First-principles data

When SbP (antimony monophosphide) [C2] is calculated with r2SCAN+rVV10, the energy above the convex hull is 146 meV per atom, the cohesive energy per atom is 3.03 eV atom⁻¹, the D(EF) is 0.21 per eV per atom, the bare Sommerfeld coefficient is 0.98 mJ/(mol K²), the ρ is 4.67 g/cm^3 and the ΔHf (incl. SOC) is 0.148 eV atom⁻¹.